Calculated properties

r²SCAN+rVV10 gives CuHfTaTe5 (space group C2/m) a theoretical E_gap of 0.00 eV.